CaPdZnSn2 (space group #119) was studied in r²SCAN, where its Fermi-level density of states g(E_F) in the presence of SOC equals 0.36 per eV per atom.

Within r²SCAN with HSE06 band edges, Li incorporated on the Mg sublattice (Li(Mg)) in ordered MgSe0.8S0.2 (space group #71) (lattice site 2a (0 0 0), growth environment most favourable for its incorporation) (remark: further charges may be stable) is found to have a defect formation energy of the +1 charge state for E_F at the valence band edge of 1.91 eV, a defect formation energy of the 0 charge state for E_F at the valence band edge of 0.95 eV and a defect formation energy of the -1 charge state for E_F at the valence band edge of 0.99 eV.

Within DD-RSH-CAM, Li on Mg's site in perovskite KMgF3 (space group Pm-3m) (remark: further charges may be stable) is found to have a (0/1-) thermodynamic transition level above the valence band edge of 4.01 eV and a (0/1-) thermodynamic transition level below the conduction band edge of 10.02 eV.

Within r²SCAN, YGaCl6 (space group #148) (with the lattice vectors of BiGaCl6) is found to have an elastic modulus C13 of 18.94 GPa, an elastic modulus C33 of 62.07 GPa, an elastic modulus C44 of 28.45 GPa, a ν_VRH of 0.183, a longitudinal wave speed c_L in a polycrystal of 4.060 km/s and a speed of sound (shear waves, polycrystal) of 2.529 km/s.

C16H15NO3 (space group #2) was studied in r²SCAN+rVV10, where its N 2p electron count per atom (filled states) equals 3.5 and its occupied N 2p band center relative to the valence band maximum equals -3.90 eV.

RhV2S4 (space group #12) was studied in r²SCAN (remark: metallic, and in good metals electrons carry most of the heat), where its B/G ratio equals 1.57, its longitudinal sound velocity equals 5.96 km/s, its transverse sound velocity equals 3.50 km/s, its average sound velocity equals 3.88 km/s, its characteristic Debye temperature Θ equals 458 K and its κ_min equals 1.1 W/(m K).

Within r²SCAN, CsPa(PO4)2 (space group #147) is found to have a shortest P–O distance of 1.48 Å, a shortest Pa–O distance of 2.17 Å and a shortest Cs–O distance of 3.29 Å.

Pn-3m SiC2N4(100), distorted by relaxation, on phosphorene was studied in r²SCAN+rVV10 (remark: an idealized interface; this method failed its lab check), where its frozen-ion A/C of the interface equals -2.7 m²/F and its added EOT (electronic response only) equals -0.9 Å.

Within r²SCAN+rVV10 with HSE06 band edges, F-43m TiNiSn(100) on P4/nmm ThOTe(001) is found to have a barrier height for holes going from TiNiSn to ThOTe of 0.205 eV and a barrier height for electrons going from ThOTe to TiNiSn of 0.258 eV.

Within r²SCAN, Ca2Ir3PtGe4 (space group P-4m2) is found to have a Fermi-level density of states g(E_F) in the presence of SOC of 0.50 per eV per atom.

Ba2SnSb2 (space group #36) was studied in r²SCAN and r²SCAN+rVV10, where its frequency of the highest polar LO mode equals 169 1/cm.

Within HSE, a La–Sc defect pair (La(Hf)–Sc(Hf)) in o-hafnium oxide (space group #29) (remark: the host may rearrange around La_Hf–Sc_Hf(+1); the host may rearrange around La_Hf(+1)) is found to have an association energy for (La(Hf)-Sc(Hf))• formed from La(Hf)• + Sc(Hf)× (energy released on pairing) of 1.00 eV.